Crystal & Symmetry & Theory & Result \\
\hline
InAg$_2$AsTe$_4$ & I-4, tetragonal & hybrid DFT (HSE06) & unit cell volume 544.8 Å³; number of formula units Z 2; volume per atom 34.05 Å³ \\
Cs$_4$N$_6$BrCl & Cmmm, orthorhombic & hybrid DFT (HSE06) & unit cell volume 670.5 Å³; number of atoms in the cell 24; volume per atom 27.94 Å³ \\
klockmannite CuSe & P63/mmc & rVV10 & cell volume V 252.5 Å³; number of atoms in the cell 12 \\
Np (neptunium) & P4/nmm, tetragonal & DFT (PBEsol) & unit cell volume (4 atoms) 70.71 Å³ \\